r²SCAN+U+rVV10 predicts that monoclinic VFe2Br8 (space group C2/m) has an effective mass of electrons along the crystallographic c axis of 5.2 mₑ. r²SCAN+U predicts that orthorhombic GaScNiO4 (space group Imma) has a centroid of the Ni-projected phonon DOS of 221 cm-1, a centroid of the Sc-projected phonon DOS of 296 cm-1, a centroid of the Ga-projected phonon DOS of 243 cm-1 and a centroid of the O-projected phonon DOS of 459 cm-1. DFT (r2SCAN) gives hexagonal Ru3Mn (space group P6_3/mmc) a stiffness matrix element C11 of 439 GPa, a stiffness matrix element C12 of 168 GPa, a stiffness matrix element C13 of 120 GPa, a stiffness matrix element C33 of 427 GPa and a stiffness matrix element C44 of 117 GPa. r²SCAN+rVV10 gives AgCd2GaTe4 (space group I-42m) (at 300 K) a frequency at 50% cumulative lattice thermal conductivity for 100 nm grains of 29 cm-1 and a frequency at 90% cumulative lattice thermal conductivity for 100 nm grains of 78 cm-1.